We ran DFT-r2SCAN on monoclinic ordered LaSn0.25Ge0.75 (No. 8) and found that its energy of formation is -0.90 eV/atom.

When cubic FeIr (No. 221) is calculated with DFT-r2SCAN, the absorption of a small sphere in water (400 to 700 nm) is 7.3 μm²/μm³ and the absorption of a small sphere in water (700 to 1350 nm) is 2.0 μm²/μm³.

When the (10-1) surface plane of monoclinic YIrO4 (No. 14) (terminated by a half layer of O over a half layer of O and O) is calculated with DFT-r2SCAN, the surface energy is 1.66 J/m2.

When cubic Ca3MgC (No. 221) is calculated with DFT-PBEsol, the density of states within about 0.4 eV of the Fermi level is 0.973 states/eV per atom, the shear modulus (Hill average) is 19.41 GPa, the Young's modulus (Hill average) is 50.01 GPa, the elastic constant C11 is 83.89 GPa, the elastic constant C12 is 17.15 GPa and the elastic constant C44 is 13.29 GPa.